Y₄Ga₆Al₇ (space group Im3̄m); r2SCAN; colour CIELAB (L*) 87; colour CIELAB (a*) 0.00; colour CIELAB (b*) 2; colour CIELAB (C*) 2
LaMo₃(BO₃)₄ (space group R32); r2SCAN+U and HSE06 (remark: signs depend on the cell's orientation); piezoelectric stress coefficient (e11) 0.48 C/m²; piezoelectric stress coefficient (e14) -0.39 C/m²